a-La0.1818Hf0.1818O0.6364, W on the Hf site (W_Hf), mean value for the sites sampled; DFT (r2SCAN) (remark: the same calculation in HSE06 failed its lab check; a learned potential made the glass); ε(2+/+) − Ev: 2.45 eV; ε(+/0) − Ev: 2.96 eV; ε(0/−) − Ev: 3.45 eV
O6Pb2TiZr (space group No. 160); r²SCANh; magnetic moment: 0.0 μB/atom
AgGe4Pd2 (space group No. 166); DFT (r2SCAN); real part of the dielectric constant at a wavelength of 633 nm: -10; imaginary relative permittivity (2nk) at 633 nm: 18
delafossite AlCuO2 (space group No. 166); WC; calculated band gap Eg: 2.0 eV
Be2Ni6Zr3(100) (space group No. 229), NSP calculation; DFT (r2SCAN); surface energy per unit area: 2.3 J m⁻²
a-La0.9Zr0.1OxNy (N/(N+O) = 0.39); r²SCAN+rVV10 (remark: a learned potential made the glass); cv (harmonic, 500 K): 0.350 J g⁻¹ K⁻¹; cv (harmonic, 600 K): 0.357 J g⁻¹ K⁻¹
ZnTiO3(0001) on tetragonal GeO2(101); r²SCAN+rVV10 with HSE06 band edges; valence band offset ΔEv (positive if lower in GeO2): 1.79 eV; conduction band offset ΔEc (positive if lower in GeO2): 2.81 eV
LiMgPdSn-type CoFeGaMn, SL with (m, n) = (1, 1); LAK; calculated band gap Eg: 0.0 eV
F8Pb2Th (space group No. 12); r²SCAN shifted to the HSE06 gap + SOC; optical absorption edge at 1 μm⁻¹ (direct transitions only): 6.22 eV; calculated absorption onset relative to the band gap: 0.16 eV; optical absorption edge at 10 μm⁻¹ (direct transitions only): 6.42 eV; direct contribution to the absorption coefficient at 589 nm: 0.00 per μm; limiting efficiency of a 0.5-micrometre-thick solar cell based on the direct absorption spectrum: 0.0 %
C15H17N3OS (space group P-1); hybrid DFT (HSE06); calculated band gap Eg: 3.4 eV
AlCu (space group No. 123); hybrid DFT (HSE06) (remark: doubtful: this method may have relaxed the cell to another structure than the given one); softest optical mode frequency at q = 0 (negative if unstable): 224.6 1/cm
O5Ta2 (space group No. 8), Li interstitial (Li_i), under the most favorable growth conditions for the defect; r²SCAN with HSE06 band edges (remark: further charges may be stable); energy of formation for net charge +1 with the electron chemical potential at the VBM: -2.61 eV
YNi2Ga2 (space group Fddd); DFT-LDA; mean atomic volume: 16 Å3/atom
PtScZn (space group No. 63), Pt 4f7/2 core level; hybrid DFT (HSE06); binding energy EB (EF = 0): 70.72 eV
GaIn3Sr3 (space group No. 12); DFT (r2SCAN); bulk resistivity times mean free path along the axis where the product is largest: 229 ×10⁻¹⁶ Ω m²
Cs2N12Pd (space group No. 14), P on the N site (P_N), 4e site (0.16, 0.68, 0.63), in equilibrium with the decomposition products of the host; r²SCAN with HSE06 band edges (remark: further charges may be stable); energy of formation for net charge +1 with the electron chemical potential at the VBM: 1.35 eV; energy of formation for net charge 0 with the electron chemical potential at the VBM: 2.26 eV; energy of formation for net charge -2 with the electron chemical potential at the VBM: 8.67 eV